DFT results

| Compound | Symmetry | Case | Functional | Remark | Result |
|---|---|---|---|---|---|
| Sr5OS4 | I4 | electrons | r2SCAN with spin–orbit coupling | - | Seebeck coefficient at 900 K (doping 1e+18 per cm³) -652 μV/K; Seebeck coefficient at 900 K (doping 1e+19 per cm³) -454 μV/K; Seebeck coefficient at 900 K (doping 1e+20 per cm³) -259 μV/K; Seebeck coefficient at 900 K (doping 1e+21 per cm³) -90 μV/K |
| tetragonal Al2Te5 | #87 | n-type carriers | HSE06 with spin–orbit coupling | - | Seebeck coefficient at 900 K (doping 1e+18 per cm³) -672 μV/K; Seebeck coefficient at 900 K (doping 1e+19 per cm³) -475 μV/K; Seebeck coefficient at 900 K (doping 1e+20 per cm³) -290 μV/K; Seebeck coefficient at 900 K (doping 1e+21 per cm³) -136 μV/K |
| triclinic MgSnF4 | #2 | n-type carriers | r2SCAN with spin–orbit coupling | - | Seebeck coefficient at 900 K (doping 1e+18 per cm³) -786 μV/K; Seebeck coefficient at 900 K (doping 1e+19 per cm³) -588 μV/K; Seebeck coefficient at 900 K (doping 1e+20 per cm³) -390 μV/K; Seebeck coefficient at 900 K (doping 1e+21 per cm³) -193 μV/K |
| Mg3Sn(CO3)4 | R32 | holes | r2SCAN with spin–orbit coupling | The holes are so heavy that they may hop rather than move in bands, which the calculation assumes | Seebeck coefficient at 900 K (doping 1e+18 per cm³) 817 μV/K; Seebeck coefficient at 900 K (doping 1e+19 per cm³) 618 μV/K; Seebeck coefficient at 900 K (doping 1e+20 per cm³) 419 μV/K; Seebeck coefficient at 900 K (doping 1e+21 per cm³) 217 μV/K |
| ceria (cerium dioxide) | #225 | p-type transport | HSE06 with spin–orbit coupling | - | Seebeck coefficient at 900 K (doping 1e+18 per cm³) 894 μV/K; Seebeck coefficient at 900 K (doping 1e+19 per cm³) 696 μV/K; Seebeck coefficient at 900 K (doping 1e+20 per cm³) 498 μV/K; Seebeck coefficient at 900 K (doping 1e+21 per cm³) 301 μV/K |
| anti-K2NiF4-type Ca4As2O | - | n-type carriers | HSE06 with spin–orbit coupling | - | Seebeck coefficient at 900 K (doping 1e+18 per cm³) -510 μV/K; Seebeck coefficient at 900 K (doping 1e+19 per cm³) -315 μV/K; Seebeck coefficient at 900 K (doping 1e+20 per cm³) -142 μV/K |
| Ca2ZrTiO6 | P21/c | electrons | r2SCAN with spin–orbit coupling | - | Seebeck coefficient at 900 K (doping 1e+18 per cm³) -796 μV/K; Seebeck coefficient at 900 K (doping 1e+19 per cm³) -597 μV/K; Seebeck coefficient at 900 K (doping 1e+20 per cm³) -400 μV/K; Seebeck coefficient at 900 K (doping 1e+21 per cm³) -207 μV/K |
| cubic copper(I) chloride | #205 | p-type transport | HSE06 with spin–orbit coupling | - | Seebeck coefficient at 900 K (doping 1e+18 per cm³) 824 μV/K; Seebeck coefficient at 900 K (doping 1e+19 per cm³) 626 μV/K; Seebeck coefficient at 900 K (doping 1e+20 per cm³) 428 μV/K; Seebeck coefficient at 900 K (doping 1e+21 per cm³) 233 μV/K |
| half-Heusler LiAlGe | - | n-type carriers | HSE06 with spin–orbit coupling | - | Seebeck coefficient at 900 K (doping 1e+18 per cm³) -11 μV/K; Seebeck coefficient at 900 K (doping 1e+19 per cm³) -180 μV/K; Seebeck coefficient at 900 K (doping 1e+20 per cm³) -186 μV/K; Seebeck coefficient at 900 K (doping 1e+21 per cm³) -67 μV/K |
| tetragonal YAgOTe | #129 | n-type carriers | HSE06 with spin–orbit coupling | - | Seebeck coefficient at 900 K (doping 1e+18 per cm³) -754 μV/K; Seebeck coefficient at 900 K (doping 1e+19 per cm³) -556 μV/K; Seebeck coefficient at 900 K (doping 1e+20 per cm³) -363 μV/K; Seebeck coefficient at 900 K (doping 1e+21 per cm³) -184 μV/K |
| baddeleyite-type niobium oxynitride | - | n-type carriers | HSE06 with spin–orbit coupling | - | Seebeck coefficient at 900 K (doping 1e+18 per cm³) -776 μV/K; Seebeck coefficient at 900 K (doping 1e+19 per cm³) -578 μV/K; Seebeck coefficient at 900 K (doping 1e+20 per cm³) -383 μV/K; Seebeck coefficient at 900 K (doping 1e+21 per cm³) -206 μV/K |
| tetragonal lanthanum copper oxysulfide | #129 | n-type carriers | HSE06 with spin–orbit coupling | - | Seebeck coefficient at 900 K (doping 1e+18 per cm³) -613 μV/K; Seebeck coefficient at 900 K (doping 1e+19 per cm³) -415 μV/K; Seebeck coefficient at 900 K (doping 1e+20 per cm³) -226 μV/K; Seebeck coefficient at 900 K (doping 1e+21 per cm³) -115 μV/K |
| monoclinic BaSrTiS4 | #11 | p-type transport | HSE06 with spin–orbit coupling | - | Seebeck coefficient at 900 K (doping 1e+18 per cm³) 733 μV/K; Seebeck coefficient at 900 K (doping 1e+19 per cm³) 535 μV/K; Seebeck coefficient at 900 K (doping 1e+20 per cm³) 336 μV/K; Seebeck coefficient at 900 K (doping 1e+21 per cm³) 140 μV/K |
| orthorhombic calcium stannate | #62 | p-type transport | r2SCAN with spin–orbit coupling | - | Seebeck coefficient at 900 K (doping 1e+18 per cm³) 882 μV/K; Seebeck coefficient at 900 K (doping 1e+19 per cm³) 684 μV/K; Seebeck coefficient at 900 K (doping 1e+20 per cm³) 486 μV/K; Seebeck coefficient at 900 K (doping 1e+21 per cm³) 291 μV/K |
| orthorhombic La2Al4O9 | #55 | n-type carriers | HSE06 with spin–orbit coupling | - | Seebeck coefficient at 900 K (doping 1e+18 per cm³) -715 μV/K; Seebeck coefficient at 900 K (doping 1e+19 per cm³) -517 μV/K; Seebeck coefficient at 900 K (doping 1e+20 per cm³) -323 μV/K; Seebeck coefficient at 900 K (doping 1e+21 per cm³) -149 μV/K |
| rhombohedral calcium cyanate | #161 | p-type transport | HSE06 with spin–orbit coupling | - | Seebeck coefficient at 900 K (doping 1e+18 per cm³) 806 μV/K; Seebeck coefficient at 900 K (doping 1e+19 per cm³) 607 μV/K; Seebeck coefficient at 900 K (doping 1e+20 per cm³) 408 μV/K; Seebeck coefficient at 900 K (doping 1e+21 per cm³) 205 μV/K |
| luzonite-type In3GaAs4 | #215 | p-type transport | HSE06 with spin–orbit coupling | - | Seebeck coefficient at 900 K (doping 1e+18 per cm³) 22 μV/K; Seebeck coefficient at 900 K (doping 1e+19 per cm³) 408 μV/K; Seebeck coefficient at 900 K (doping 1e+20 per cm³) 243 μV/K; Seebeck coefficient at 900 K (doping 1e+21 per cm³) 107 μV/K |
| orthorhombic Ba2CdAs2 | #36 | n-type carriers | r2SCAN with spin–orbit coupling | The undoped crystal's own electrons and holes change the coefficient by 10 μV/K or more up to 10¹⁸ per cm³ at 900 K, and the second set's often at heavier doping and lower temperature too. Those values hang on the gap, and on giving electrons and holes the same relaxation time. r2SCAN usually makes a gap too narrow. HSE06 gives these bands a gap of 1.03 eV | Seebeck coefficient at 900 K (doping 1e+18 per cm³) -423 μV/K; Seebeck coefficient at 900 K (doping 1e+19 per cm³) -262 μV/K; Seebeck coefficient at 900 K (doping 1e+20 per cm³) -128 μV/K |
| monoclinic Ga2Se2S | #9 | p-type transport | HSE06 with spin–orbit coupling | - | Seebeck coefficient at 900 K (doping 1e+18 per cm³) 722 μV/K; Seebeck coefficient at 900 K (doping 1e+19 per cm³) 524 μV/K; Seebeck coefficient at 900 K (doping 1e+20 per cm³) 327 μV/K; Seebeck coefficient at 900 K (doping 1e+21 per cm³) 143 μV/K |
| Ag2MgTiSe4 | I-4 | electrons | r2SCAN with spin–orbit coupling | The undoped crystal's own electrons and holes change the coefficient by 10 μV/K or more up to 10¹⁸ per cm³ at 900 K, and the second set's often at heavier doping and lower temperature too. Those values hang on the gap, and on giving electrons and holes the same relaxation time. r2SCAN usually makes a gap too narrow. HSE06 gives these bands a gap of 2.02 eV | Seebeck coefficient at 900 K (doping 1e+18 per cm³) -718 μV/K; Seebeck coefficient at 900 K (doping 1e+19 per cm³) -549 μV/K; Seebeck coefficient at 900 K (doping 1e+20 per cm³) -352 μV/K; Seebeck coefficient at 900 K (doping 1e+21 per cm³) -162 μV/K |
| hexagonal Mg3(BO3)(OH)3 | #176 | n-type carriers | r2SCAN with spin–orbit coupling | - | Seebeck coefficient at 900 K (doping 1e+18 per cm³) -609 μV/K; Seebeck coefficient at 900 K (doping 1e+19 per cm³) -412 μV/K; Seebeck coefficient at 900 K (doping 1e+20 per cm³) -221 μV/K; Seebeck coefficient at 900 K (doping 1e+21 per cm³) -66 μV/K |
| triclinic LaCuW2O8 | #2 | n-type carriers | r2SCAN with spin–orbit coupling | The undoped crystal's own electrons and holes change the coefficient by 10 μV/K or more up to 10¹⁸ per cm³ at 900 K, and the second set's often at heavier doping and lower temperature too. Those values hang on the gap, and on giving electrons and holes the same relaxation time. r2SCAN usually makes a gap too narrow. HSE06 gives these bands a gap of 2.64 eV | Seebeck coefficient at 900 K (doping 1e+18 per cm³) -706 μV/K; Seebeck coefficient at 900 K (doping 1e+19 per cm³) -562 μV/K; Seebeck coefficient at 900 K (doping 1e+20 per cm³) -363 μV/K; Seebeck coefficient at 900 K (doping 1e+21 per cm³) -159 μV/K |
| Cs2Pd3Se4 | Fmmm | holes | r2SCAN with spin–orbit coupling | The undoped crystal's own electrons and holes change the coefficient by 10 μV/K or more up to 10¹⁸ per cm³ at 900 K, and the second set's often at heavier doping and lower temperature too. Those values hang on the gap, and on giving electrons and holes the same relaxation time. r2SCAN usually makes a gap too narrow. HSE06 gives these bands a gap of 1.80 eV | Seebeck coefficient at 900 K (doping 1e+18 per cm³) 363 μV/K; Seebeck coefficient at 900 K (doping 1e+19 per cm³) 545 μV/K; Seebeck coefficient at 900 K (doping 1e+20 per cm³) 353 μV/K; Seebeck coefficient at 900 K (doping 1e+21 per cm³) 153 μV/K |
| chalcopyrite MgSnAs2 | - | n-type carriers | r2SCAN with spin–orbit coupling | - | Seebeck coefficient at 900 K (doping 1e+18 per cm³) -367 μV/K; Seebeck coefficient at 900 K (doping 1e+19 per cm³) -195 μV/K; Seebeck coefficient at 900 K (doping 1e+20 per cm³) -132 μV/K |